First-principles data

Task: estimate the r²SCAN result for monoclinic iridium tungsten oxide IrWO6 (P21/c, no. 14).
Answer: Ir root mean square displacement (1D RMSD) at 0 K 0.024 Å, W root mean square displacement (1D RMSD) at 0 K 0.028 Å and O root mean square displacement (1D RMSD) at 0 K 0.055 Å

Q: What does r²SCAN give for LiAg3Ru2O6 (C2/m)?
A: The Li root mean square displacement (1D RMSD) at 0 K is 0.088 Å, the Ag root mean square displacement (1D RMSD) at 0 K is 0.040 Å, the Ru root mean square displacement (1D RMSD) at 0 K is 0.032 Å and the O root mean square displacement (1D RMSD) at 0 K is 0.054 Å.

Task: estimate the r²SCAN+U result for cobalt blue (CoAl2O4).
Answer: Co root mean square displacement (1D RMSD) at 0 K 0.038 Å, Al root mean square displacement (1D RMSD) at 0 K 0.042 Å and O root mean square displacement (1D RMSD) at 0 K 0.049 Å

Task: estimate the r²SCAN result for monoclinic NbSbO5 (C2/c, no. 15).
Answer: Nb root mean square displacement (1D RMSD) at 0 K 0.034 Å, Sb root mean square displacement (1D RMSD) at 0 K 0.027 Å and O root mean square displacement (1D RMSD) at 0 K 0.058 Å

Task: estimate the r²SCAN result for tetragonal lanthanum indium germanide La2InGe2 (P4/mbm, no. 127).
Answer: La root mean square displacement (1D RMSD) at 0 K 0.037 Å, In root mean square displacement (1D RMSD) at 0 K 0.046 Å and Ge root mean square displacement (1D RMSD) at 0 K 0.045 Å

Q: What does r²SCAN give for hexagonal intermetallic YPdIn (P-62m, no. 189)?
A: The Y root mean square displacement (1D RMSD) at 0 K is 0.042 Å, the Pd root mean square displacement (1D RMSD) at 0 K is 0.041 Å and the In root mean square displacement (1D RMSD) at 0 K is 0.039 Å.

Q: What does r²SCAN give for tetragonal Fe2Ag2Sr3O5Se2 (I4/mmm, no. 139)?
A: The Ag root mean square displacement (1D RMSD) at 0 K is 0.050 Å, the Sr root mean square displacement (1D RMSD) at 0 K is 0.043 Å, the Fe root mean square displacement (1D RMSD) at 0 K is 0.040 Å, the O root mean square displacement (1D RMSD) at 0 K is 0.062 Å and the Se root mean square displacement (1D RMSD) at 0 K is 0.043 Å.

Task: estimate the r²SCAN result for tetragonal Al4Sr9Ba3O16F4 (P422, no. 89).
Answer: Ba root mean square displacement (1D RMSD) at 0 K 0.036 Å, Sr root mean square displacement (1D RMSD) at 0 K 0.039 Å, Al root mean square displacement (1D RMSD) at 0 K 0.043 Å, O root mean square displacement (1D RMSD) at 0 K 0.061 Å and F root mean square displacement (1D RMSD) at 0 K 0.062 Å

Task: estimate the r²SCAN result for orthorhombic iron monoboride (Cmcm, no. 63).
Answer: Fe root mean square displacement (1D RMSD) at 0 K 0.036 Å and B root mean square displacement (1D RMSD) at 0 K 0.054 Å

Task: estimate the r²SCAN result for cubic Li10B14O25Cl2 (F23, no. 196).
Answer: Li root mean square displacement (1D RMSD) at 0 K 0.088 Å, B root mean square displacement (1D RMSD) at 0 K 0.051 Å, O root mean square displacement (1D RMSD) at 0 K 0.051 Å and Cl root mean square displacement (1D RMSD) at 0 K 0.056 Å

Q: What does r²SCAN give for tetragonal RuScSbO6 (P42nm, no. 102)?
A: The Sc root mean square displacement (1D RMSD) at 0 K is 0.040 Å, the Ru root mean square displacement (1D RMSD) at 0 K is 0.029 Å, the Sb root mean square displacement (1D RMSD) at 0 K is 0.028 Å and the O root mean square displacement (1D RMSD) at 0 K is 0.053 Å.

Task: estimate the r²SCAN result for Rb2NaRhF6 (Fm-3m).
Answer: Rb root mean square displacement (1D RMSD) at 0 K 0.050 Å, Na root mean square displacement (1D RMSD) at 0 K 0.060 Å, Rh root mean square displacement (1D RMSD) at 0 K 0.034 Å and F root mean square displacement (1D RMSD) at 0 K 0.068 Å